First-principles data

Cd2Sn2SSe3 [P3m1] was studied in DFT-HSE06, where its volume of the unit cell (8 atoms) equals 255.1 Å³.
Ga6Hg2CdHf3 [C2/m, No. 12] was studied in MACE-MPA-0 (machine-learned potential), where its cell volume V equals 442.0 Å³, its number of formula units Z equals 2 and its volume per atom equals 18.42 Å³.
WTaC [Cm, No. 8] was studied in DFT-r2SCAN, where its unit cell volume equals 234.9 Å³ and its number of atoms in the cell equals 18.
AlGa2In2P5 [R3m, No. 160] was studied in GFN1-xTB (tight binding), where its conventional cell volume (hexagonal axes, 30 atoms) equals 705.2 Å³.